First-principles data

At the MACE-MPA-0 (machine-learned potential) level, ErSF (P4/nmm, #129) (remark: not the ground state) shows a unit cell volume of 96.80 Å³ and a number of formula units Z of 2. According to DFT-r2SCAN, SrCu4Sn2 (I4/mcm, #140) has a unit cell volume (Z = 4) of 517.6 Å³. At the DFT-PBE level, AlCu (P-1, #2) shows a unit cell volume of 141.4 Å³, a number of atoms in the cell of 10 and a volume per atom of 14.14 Å³. According to DFT-PBE, orthorhombic YF3 (Pnma, #62) has a cell volume V (16 atoms) of 207.0 Å³. According to DFT (LDA), HP1-SiS2 (P21/c) has a unit-cell volume (12 atoms) of 255.9 Å³. At the DFT-r2SCAN level, Ga2B2AsBi3 (C2, #5) shows a unit-cell volume (16 atoms) of 376.9 Å³. According to rev-vdW-DF2, Hf3SSeTe4 (P3m1) has a volume of the unit cell of 249.3 Å³ and a number of atoms in the cell of 9. According to DFT-PBE, Ga2AlInO6 (Cm, #8) has a unit cell volume of 232.1 Å³, a number of atoms in the cell of 20 and a volume per atom of 11.60 Å³.